DFT results

HSE06 gives yttrium copper sulfide (Y$_2$Cu$_2$S$_5$) in P4$_2$/m a unit cell volume (18 atoms) of 362.1 Å³.
PET-OMat-S (machine-learned potential) gives Cu2Al3 in P-3m1 a cell volume V of 74.38 Å³ and a number of atoms in the cell of 5.
CHGNet 0.3.0 (machine-learned potential) gives intermetallic Sr$_3$CaAu$_6$Ag$_2$ in F222 a unit cell volume (48 atoms) of 1224 Å³ and a volume per atom of 25.49 Å³.
PBEsol gives magnesium tin oxide (Mg$_3$SnO) in Pm$\bar{3}$m a cell volume V of 81.89 Å³ and a number of formula units Z of 1.
SevenNet-l3i5 (machine-learned potential) gives Mn2IrCo2PdAl2 in Imma a cell volume V (32 atoms) of 422.3 Å³.
r2SCAN+rVV10 predicts that PtSeS in R$\bar{3}$m has a unit-cell volume (hexagonal axes, 18 atoms) of 366.7 Å³ and a volume per atom of 20.37 Å³.
HSE06 gives Be$_2$TeSe in Pna2$_1$ a cell volume of 313.4 Å³ and a number of formula units Z of 4.
GFN1-xTB (tight binding) gives cubic AlAs a cell volume (8 atoms) of 173.3 Å³.
vdW-DF predicts that sodium calcium lanthanum hydride (NaCaLaH$_6$) in P3 has a unit cell volume of 119.1 Å³ and a number of atoms in the cell of 9.
PET-OMat-S (machine-learned potential) gives bismuth vanadium fluoride (BiV$_2$F$_9$) in P321 (remark: doubtful: it relaxed to a cell whose proportions differ from the given one's by over 8%) a cell volume V (Z = 1) of 205.2 Å³.
PBE predicts that intermetallic Zr$_3$Zn in Pmm2 has a unit cell volume (4 atoms) of 84.29 Å³.
PET-OMat-S+D3(BJ) (machine-learned potential) gives Pt$_4$I$_3$Br$_9$ in P1 a conventional cell volume of 450.4 Å³ and a number of formula units Z of 1.